DFT results

Ba2Pd4SnGe3 [P-4m2, no. 115]; r²SCAN; modulus of rigidity (G) 25.6 GPa; Young modulus 69.4 GPa; transverse contraction ratio 0.36; theoretical density 7.87 g/cm3; bulk modulus −V(∂P/∂V) 80.1 GPa; universal elastic anisotropy index 0.91